Computed values

[r2SCAN meta-GGA] LaYMg2Ni8 in R3m: atomic volume = 14.4 Å³ per atom
[r2SCAN meta-GGA] Ca2BiH in P4/nmm: mean on-site interatomic force constant (IFC) for Ca = 66 N/m, mean on-site interatomic force constant (IFC) for Bi = 73 N/m, mean on-site interatomic force constant (IFC) for H = 39 N/m
[r2SCAN meta-GGA] LiNbO2 in P63/mmc, at 600 K: cubic-to-harmonic force ratio in percent at classical thermal displacements = 16, four-phonon share of heat-carrying phonon scattering in per cent = 24, percentage of κ_lat carried by phonon coherences = 3
[r2SCAN+U+rVV10] NaTiI4 in P2/m: E_f = -1.09 eV per atom
[r2SCAN meta-GGA] gamma-Ni2SiO4, Hf-on-Ni substitution (Hf_{Ni}), 1 in 8 (remark: doubtful): substitutional energy = -2.71 eV
[DFT-LDA] Zn2HfO4 in Cmmm: lowest zone-centre optic mode frequency (negative when imaginary) = 69.83 cm-1
[r2SCAN meta-GGA] CrRh6Zn5 in Cmmm: compression modulus = 198 GPa
[r2SCAN meta-GGA] YCo3 in R-3m, (10-11) surface, ending in Y over Co and, on the other side, ending in Co over Y: average surface energy of the two slab faces = 1.63 J/m2, half the trace of the mean surface stress tensor (tensile positive) = 2.8 N/m
[HSE06 hybrid DFT] Li2O in Fm-3m, O vacancy (remark: further charges may be stable): ε(+/2+) − E_v = 2.13 eV, E_c − ε(+/2+) = 4.52 eV, ε(0/+) − E_v = 3.70 eV, E_c − ε(0/+) = 2.96 eV
[r2SCAN meta-GGA] YCu2 in Imma: ħω_p,a = 5.2 eV, plasma frequency along the b axis = 3.8 eV, Drude plasma energy ħω_p in the c direction = 3.8 eV
[r2SCAN meta-GGA] AgAu3Zn6 in P21/m: shortest Au–Zn bond length = 2.69 Å, shortest Ag–Zn bond length = 2.72 Å, smallest zinc–zinc separation d_min = 2.72 Å
[r2SCAN with HSE06 band edges] BaAl(BO3)F2 in P-62c, Mg on Al's site: zero-phonon transition energy for electron capture by the q = 0 defect = 6.09 eV, Franck–Condon shift for electron capture at charge 0 = 1.58 eV, mean energy of the phonons coupled to electron capture by a center of charge 0 = 84 meV, lower limit on the Huang–Rhys factor for electron capture by a center of charge 0 = 18.8, classical electron capture barrier ΔE_b (initial charge 0) = 3.23 eV, PL peak position for radiative electron capture by the 0 charge state = 4.52 eV
[HSE12] PdIn2 in I4/mcm (remark: doubtful): average DOS within approximately ±0.2 eV of the Fermi level = 0.306 states/eV per atom
[DFT-LDA] A15 Mo3Ir: net spin moment = 0.00 μB/atom
[r2SCAN+rVV10 with HSE06 band edges] MoSe2(0001)/Ta3N5(110) heterointerface: valence-band edge of the film above that of the substrate = 0.42 eV, conduction-band edge of the film above that of the substrate = -0.41 eV
[r2SCAN meta-GGA] Ca2PdAg in P4/mmm: compression modulus = 49 GPa
[r2SCAN+U shifted to the HSE06 gap] Mn4Nb2O9 in Cc: n(589 nm) at 25° from the a axis = 2.26, refractive index at 589 nm at 28° to the c axis = 2.30, refractive index along the b axis at 589 nm = 2.32
[r2SCAN+rVV10] HfS2 in P63/mmc: ⟨V_Bader⟩(Hf) = 12.0 Å^3, ⟨V_Bader⟩(S) = 30.3 Å^3
[r2SCAN meta-GGA] La7Ni5In6Ge3 in P-6: shear modulus G = 33.9 GPa, Young modulus = 88.2 GPa, transverse contraction ratio = 0.30, D_calc = 7.40 g/cm³, modulus of hydrostatic compression = 73.9 GPa, universal anisotropy index A^U = 0.24
[r2SCAN meta-GGA] MgZn3Se4 in P-43m: E_hull = 14 meV/atom, cohesion energy = 3.02 eV per atom, D_calc = 4.71 g/cm³
[r2SCAN meta-GGA] RbCuCdO2 in P2/c: electron band mass = 0.92 m_0
[r2SCAN+SOC] Rb2Te5 in C2/m (remark: The undoped crystal's own electrons and holes change the coefficient by 10 μV/K or more up to 10¹⁸ per cm³ at 600 K and up to 10¹⁹ at 900 K, and the second set's often at heavier doping and lower temperature too. Those values, of which some even have their sign reversed, hang on the gap, and on giving electrons and holes the same relaxation time. r2SCAN usually makes a gap too narrow. HSE06 gives these bands a gap of 0.76 eV): intrinsic conductivity normalised by the scattering time τ along the axis of highest σ at 300 K = 0.0010 ×10¹⁸ per Ω m s, intrinsic conductivity normalised by the scattering time τ along the axis of highest σ at 600 K = 0.24 ×10¹⁸ per Ω m s, intrinsic conductivity normalised by the scattering time τ along the axis of highest σ at 900 K = 2.2 ×10¹⁸ per Ω m s, undoped σ/τ along the second-best conducting axis at 300 K = 0.00038 ×10¹⁸ per Ω m s, undoped σ/τ along the second-best conducting axis at 600 K = 0.079 ×10¹⁸ per Ω m s, undoped σ/τ along the second-best conducting axis at 900 K = 0.52 ×10¹⁸ per Ω m s
[r2SCAN+rVV10] Co2TaTe6 in C2/m: interband contribution to ε_2 at 3 eV = 10, interband contribution to ε_2 at 5 eV = 7.4
[r2SCAN meta-GGA] CoZn4 in I4/m: relative change in magnetic moment per unit volumetric strain, (dM/M)/(dV/V) = 1.23, modulus of hydrostatic compression = 119 GPa